Calculated properties

At the r²SCAN level, Cu₂InGa₂ (P6₃/mmc, hexagonal) shows a states at the Fermi level of 0.36 per eV per atom.
At the r²SCAN level, BaCu2SnS4 (P3121) shows an electron Frohlich coupling of 0.386, an electron polaron binding of 10 meV, an electron polaron mass of 0.17 m_e, a hole Frohlich coupling of 0.862, a hole polaron binding of 23 meV and a hole polaron mass of 0.94 m_e.
According to HSE, Mo₃Se₂S₂Te₂ (Cm, monoclinic) (3 GPa) (remark: doubtful) has an electron effective mass of 0.55 m_e.
According to r2SCAN+rVV10, Sc4GeTe4 (C2/m) (at 300 K) has a frequency below which heat is carried (50%) of 44 cm-1 and a frequency below which heat is carried (90%) of 102 cm-1.